{"formula": "Si₃Sn", "sg": "P4̄m2", "xc": "GFN1-xTB (tight binding)", "cell volume V [Å³]": 96.44, "number of formula units Z": 1, "volume per atom [Å³]": 24.11}